First-principles data

formula & symmetry & case & method & remark & result \\
\hline
Al19 Gd3 Ni5 & Cmcm & - & r²SCAN & - & 5d-projected local density of states at the Fermi level per eV per gadolinium atom 0.42; 4f-projected local density of states at the Fermi level per eV per gadolinium atom 0.041; 3d-projected local density of states at the Fermi level per eV per nickel atom 0.18; 3p-projected local density of states at the Fermi level per eV per aluminum atom 0.17 \\
ZrSe$_{3}$ (zirconium triselenide) & P2$_{1}$/m & - & rev-vdW-DF2 & - & E$_{form}$ -1.09 eV atom⁻¹ \\
Ag1 Pt4 Y1 & F-43m & - & r²SCAN & - & E$_{form}$ -0.80 eV atom⁻¹ \\
Be1 S5 Zn4 & I-4m2 & biaxially strained by +1.2% in the (001) plane & r²SCAN & without LO-TO splitting & highest phonon wavenumber at q = 0 (without LO–TO splitting) 552 1/cm \\
Te5S & C2 & temperature: 300 & r2SCAN+rVV10 & - & lattice thermal conductivity along the most conductive direction at 300 K (BTE, r2SCAN) 1.88 W/mK; κ$_{L}$ (avg., isotopically pure, 300 K, r2SCAN-BTE) 1.34 W/mK; 4ph scattering rate Γ$_{4ph}$ normalised by the total rate for heat-carrying modes at 300 K (BTE with r2SCAN force constants) 7.1 %; phonon mean-free-path at a normalised accumulated thermal conductivity of 0.5 at 300 K (Peierls–Boltzmann equation, r²SCAN) 22.6 nm; κ$_{lat}$ along the a axis at 300 K from the phonon Boltzmann equation in r2SCAN 1.29 W/mK; BTE-calculated b-direction phonon thermal conductivity κ$_{ph}$ at 300 K in r2SCAN 0.84 W/mK \\
Au1 Ba2 P1 Pd6 & C2/m & - & r²SCAN & - & C$_{abs}$/V of a small sphere in water (400–700 nm) 17 μm²/μm³; C$_{abs}$/V of a small sphere in water (700–1350 nm) 5.0 μm²/μm³ \\
TaN(10-10) (P-62m)/AlAs(110) & - & - & r2SCAN+rVV10 & - & shortest interatomic distance across the interface 1.88 Å \\
BaMn2PSb & I4mm & - & MACE-MPA-0 (machine-learned potential) & - & mean atomic volume 21.3 Å³ per atom \\